| formula | symmetry | functional | remark | result |
|---|---|---|---|---|
| cubic Mg4B6O13 | #217 | HSEsol | - | net magnetic moment 0.00 μB/formula unit |
| rhombohedral Mg4CdS5 | #160 | HSE06 | - | total spin moment per formula unit 0.00 μB |
| cubic Rb2LiGaF6 | #225 | r²SCAN | - | total magnetic moment per formula unit 0.00 Bohr magnetons |
| cubic Ho2Mn2O7 | #227 | r2SCAN+rVV10 | 4f moments left out; the magnetic order is undecided | net magnetic moment 6.00 μB per formula unit |
| cubic Co2FeSi | #225 | r²SCAN | - | total spin moment 5.98 μB per formula unit |
| Sr3Mo2Se7 | I4/mmm | LDA | another spin order may be lower | magnetic moment 2.38 μB/formula unit |
| orthorhombic TbRhO3 | #62 | r2SCAN+U | 4f moments left out | net moment per formula unit 0.00 μB |
| orthorhombic VNiB | #62 | PBEsol | - | net moment per formula unit 0.00 μB |